DFT results

DFT (PBE) predicts that Ti3Ta4Ru7 (R-3m) has a total magnetic moment per formula unit of 0.00 μB.
r²SCAN+U gives CuCoMnO4 (Imma) a total magnetic moment per formula unit of 3.00 μB.
HSE06 hybrid DFT gives GeSi7 (P-43m) a total magnetic moment per formula unit of 0.00 μB.
r²SCAN+U predicts that LiTi2O4 (C2/m) has a total magnetic moment per formula unit of 0.00 μB.
r2SCAN meta-GGA predicts that ZnGa2SiAs4 (I-4) has a total magnetic moment per formula unit of 0.00 μB.
r2SCAN meta-GGA gives LiCaIr (Pnma) a total magnetic moment per formula unit of 0.00 μB.
r²SCAN+rVV10 gives BaPt3ZnSi4 (Cmcm) a total magnetic moment per formula unit of 0.00 μB.
HSE06 hybrid DFT predicts that monoclinic barium carbonate has a total magnetic moment per formula unit of 0.00 μB.
r²SCAN+U gives AgCoF6 (P-1) a total magnetic moment per formula unit of 0.00 μB.
r²SCAN+rVV10 predicts that TlLuS2 (R3m) has a total magnetic moment per formula unit of 0.00 μB.
r2SCAN meta-GGA gives Pd8GaGe2 (Immm) a total magnetic moment per formula unit of 0.00 μB.
r2SCAN meta-GGA gives MgAlO(BO3) (Pmc2_1) a total magnetic moment per formula unit of 0.00 μB.
vdW-DF-cx gives SrPb3Cu2O6 (C2) a total magnetic moment per formula unit of 0.00 μB.
r2SCAN meta-GGA predicts that NaMoIn2F6 (Fm-3m) (remark: another spin order may be lower) has a total magnetic moment per formula unit of 3.0 μB.
SCAN predicts that SrOs2Be2 (I4/mmm) has a total magnetic moment per formula unit of 0.00 μB.
r2SCAN meta-GGA gives Hf4C3N (I4/mmm) a total magnetic moment per formula unit of 0.00 μB.